Simulation summary

InGeBi (space group Cm, #8) | DFT-PBEsol | mean distance from the Bi site to its first shell of neighbours 3.090 Å